Simulation summary

1. Ta6CrMo5 (Immm), +1.5% biaxial strain in the (010) plane: r2SCAN meta-GGA longest distance from Cr to its first shell of neighbours 2.771 Å, strain normal to the (010) plane -1.206 %